DFT results

Formula & Space group & Case & Theory & Remark & Result \\
\hline
ilmenite-type ZnTiO$_3$ & - & H interstitial & HSE06 & - & emission width at 300 K (hole capture at charge 0) 0.70 eV \\
FeCo$_3$Ge & Cmcm & - & r²SCAN & - & mean Bader charge (Fe) 0.40 e; mean Bader charge (Co) -0.10 e; mean Bader charge (Ge) -0.10 e \\
MgBr$_2$ & P-3m1 & - & r2SCAN+rVV10 & - & volume 26.5 Å³ per atom \\
Eu$_3$Sn$_2$Se$_2$Te$_3$ & C2/m & - & r²SCAN & doubtful: it includes the strain energy of another functional's geometry & energy of formation -1.37 eV per atom \\
In$_2$GaAlAs$_3$P & Cm & -2% (001) biaxial strain & HSE06 & - & calculated band gap 1.32 eV \\
Pb$_2$B$_2$O$_5$ & P1 & N-on-O substitution, 1a (0.3, 0.27, 0.84) & HSE06 & - & transition level above valence band (+2/+1) 0.45 eV; transition level below conduction band (+2/+1) 3.32 eV; transition level above valence band (+1/0) 1.35 eV; transition level below conduction band (+1/0) 2.41 eV; transition level above valence band (0/-1) 1.64 eV; transition level below conduction band (0/-1) 2.12 eV \\
Nb$_2$PdCu & P4/mmm & - & r²SCAN & - & shear modulus 54.3 GPa; Young's modulus 149 GPa; Poisson ratio 0.37; density 9.55 g/cm³; hydrostatic bulk modulus 188 GPa; universal anisotropy index 10 \\
orthorhombic BaB$_2$Se$_6$(001)/rhombohedral RbNdS$_2$(10-11) heterostructure & - & - & r2SCAN+rVV10 with HSE06 band edges & 4f levels left out & valence offset (film less substrate) -0.39 eV; conduction offset (film less substrate) -0.88 eV \\